Simulation summary

According to SG4, rock-salt SnP (Fm-3m) has a volume of the conventional unit cell (8 atoms) of 165.3 Å³.
At the r2SCAN+U level, Na7Ni3O10 (#12) shows a volume of the conventional unit cell (40 atoms) of 407.2 Å³.
At the PET-OMAD-S (machine-learned potential) level, MoPt2 (C2/m) shows a volume of the conventional unit cell (Z = 2) of 89.16 Å³.
According to r2SCAN meta-GGA, Na3LiWO5 (#2) has a volume of the conventional unit cell (Z = 2) of 226.4 Å³ and a volume per atom of 11.32 Å³.